DFT results

When tetragonal Hf5Ta4Ti (P4/mmm, #123) is calculated with DFT-PBEsol, the cell volume V is 193.2 Å³ and the number of formula units Z is 1. When rhombohedral SiGe (R-3m, #166) is calculated with rev-vdW-DF2, the unit cell volume (hexagonal axes) is 212.9 Å³, the number of formula units Z is 6 and the volume per atom is 17.74 Å³. When Li4ZnP2 (R-3m) is calculated with DFT-PBEsol, the conventional cell volume (hexagonal axes) is 371.1 Å³, the number of formula units Z is 3 and the volume per atom is 17.67 Å³. We ran PET-OMAD-S (machine-learned potential) on monoclinic Ti2ZrMoHfN5 (Cm, #8) and found that its volume of the conventional unit cell (20 atoms) is 208.2 Å³ and its volume per atom is 10.41 Å³. We ran DFT-PBEsol on monoclinic Sc2SiGeO7 (Cm, #8) and found that its unit-cell volume (22 atoms) is 262.8 Å³. We ran PBE+D3(BJ) on trigonal AgLaOS (P3m1, #156) and found that its cell volume is 88.09 Å³ and its number of formula units Z is 1. When trigonal Ba3Ga3Ge2NbO14 (P321, #150) is calculated with DFT (r2SCAN), the unit cell volume is 338.3 Å³, the number of atoms in the cell is 23 and the volume per atom is 14.71 Å³. When orthorhombic KCN (Imm2, #44) is calculated with DFT (r2SCAN), the volume of the unit cell (6 atoms) is 135.9 Å³.